Formula & Space group & Case & Method & Remark & Result \\
\hline
KCuHg$_{2}$Br$_{6}$ & P1 & - & r2SCAN+rVV10 & - & electrons per atom (filled shells, K 3p) 6.0; band centre from the valence band top (filled shells, K 3p) -13.45 eV; electrons per atom (filled shells, Cu 3d) 9.8; band centre from the valence band top (filled shells, Cu 3d) -0.63 eV; electrons per atom (filled shells, Hg 5d) 9.9; band centre from the valence band top (filled shells, Hg 5d) -7.07 eV \\
alpha-Al2O3 & R-3c & La on Al's site next to a vacancy of Al & PBE0 & La_Al–v_Al(0) can rearrange into a lower defect; the host may rearrange around La_Al–v_Al(0); La_Al–v_Al can rearrange into a lower defect & transition level above valence band (0/-1) 2.44 eV \\